Sn4CGe3 [P3m1] | GFN1-xTB (tight binding) | unit-cell volume 192.3 Å³ | number of atoms in the cell 8
ZrSeTe [F-43m] | DFT-LDA | unit-cell volume 1293 Å³ | number of atoms in the cell 48
Sc2PbS4 [Pnma] | PET-OMAD-S (machine-learned potential) | unit-cell volume (28 atoms) 586.0 Å³
YAB (YAl3(BO3)4) [R32] | r2SCAN+D4 | unit-cell volume (hexagonal axes, Z = 3) 535.8 Å³